Computed values

formula & symmetry & theory & remark & result \\
\hline
IrCo4Ni3 & C2/m & SOGGA & doubtful: it includes the strain energy of another functional's geometry & energy of formation 0.05 eV/atom \\
BaFLaTe$_2$ & P4/nmm, no. 129 & r2SCAN & - & volume 33.5 Å³/atom \\